Calculated properties

At the r²SCAN+rVV10 with HSE06 band edges level, cubic BeS (100) with a cubic Nb$_{3}$Sn (100) overlayer (remark: this method failed a lab check: a barrier's change between two metals on one substrate) shows an electron barrier of 1.52 eV and a hole barrier of 2.56 eV.
According to DFT-HSE06, BaMgCu (space group P4/nmm) (on the lattice of BaMgAu) has a calculated band gap of 0.00 eV.
According to DFT-HSE06, monoclinic MgBe$_{2}$S$_{3}$ (space group No. 9) has a calculated band gap of 4.11 eV.
According to DFT-r2SCAN, cubic ScAg$_{7}$ (space group No. 225) has an interband ε2 (3 eV) of 4.5 and an interband ε2 (5 eV) of 6.6.
At the r²SCAN+U level, triclinic K$_{2}$CoCr$_{4}$O$_{14}$·2H$_{2}$O (space group No. 2) shows a field gradient Vzz (K) of 1.18 ×10²¹ V/m², a field gradient's asymmetry (K) of 0.42, a quadrupole coupling size (K) of 1.71 MHz, a highest NQR line (K) of 0.881 MHz, a field gradient Vzz (Co) of 9.71 ×10²¹ V/m² and a field gradient's asymmetry (Co) of 0.39.
At the DFT-r2SCAN level, tetragonal Dy$_{2}$Ni$_{2}$Sn (space group No. 127) shows a mean Bader basin volume (Dy) of 16.5 Å³, a mean Bader basin volume (Ni) of 18.3 Å³ and a mean Bader basin volume (Sn) of 27.6 Å³.
At the DFT-PBEsol level, orthorhombic Ta$_{3}$VIr$_{2}$Co$_{4}$ (space group No. 38) shows a density of states within about 0.4 eV of the Fermi level of 0.881 states/eV per atom and an energy of mixing from Ta2IrCo2 and V2IrCo2 in the P4/mbm structure of 15.33 meV/atom.
According to DFT-r2SCAN, orthorhombic RbSb$_{2}$(C$_{2}$O$_{4}$)F$_{5}$ (space group No. 19) has a volume of 16.0 Å³/atom.
According to DFT-r2SCAN, Ca2AgGa3Al4 (space group P-4m2) has a bulk modulus of 67 GPa.
At the r²SCAN+U level, CsBaVF6 (space group Imma) shows a distance to the next valence band of its spin of 0.01 eV.
At the DFT-r2SCAN level, CsCaN3O6 (space group R3) (remark: without LO-TO splitting) shows a top optical phonon of 1381 cm-1.
At the DFT-r2SCAN level, hexagonal Zr$_{3}$Ti$_{2}$In$_{3}$ (space group No. 193) shows a site moments (Zr) of 0.03 μB and a site moments (Ti) of 0.70 μB.